Computed values

With DFT-r2SCAN, we obtain for the (010) surface of RbSbO2 [C2/c] (ending in Rb over Sb, from the bulk band edges) an E_vac − E_CBM of 1.30 eV.
Calculations on Ca4RuSn [C2/c, monoclinic] with DFT-r2SCAN yield an electronic DOS at the Fermi energy of 0.50 per eV per atom.
With DFT-r2SCAN, we obtain for Nb2NiSn [P4/mmm, tetragonal] a number of electrons in occupied 4d states per Nb atom of 4.4, an occupied Nb 4d band center relative to the Fermi level of -2.24 eV, a number of electrons in occupied 3d states per Ni atom of 8.8, an occupied Ni 3d band center relative to the Fermi level of -1.77 eV, a number of electrons in occupied 5s states per Sn atom of 1.2 and an occupied Sn 5s band center relative to the Fermi level of -8.60 eV.
Calculations on CuBe2GaTe4 [I-42m, tetragonal] with r²SCAN and r²SCAN+rVV10 yield a total (electronic + ionic) dielectric constant of 10.2.
With r²SCAN+DMFT at 600 K with a fixed double counting, we obtain for WMo3 [Fm-3m, cubic] a DMFT magnetic-ion character of the band-edge states (lesser of the two edge values, 0 if there is no gap or a broad band defines it) of 0.00 %.
Calculations on K2Cu2MnCl6 [C2/m, monoclinic] with r²SCAN+U+rVV10 yield a conduction-band effective mass along b of 0.39 m₀, an electron m* at 7° relative to the c axis of 0.58 m₀ and an effective mass of electrons at an angle of 7° to the normal of the (100) plane of 0.64 m₀.
Calculations on KNaIrBr6 [P312, trigonal] with r²SCAN+rVV10 yield a total magnetic moment per atom of 0.11 Bohr magnetons per atom.
With DFT-r2SCAN, we obtain for FeAu5 [P-62m, hexagonal] an electronic DOS at the Fermi energy of 0.38 per eV per atom.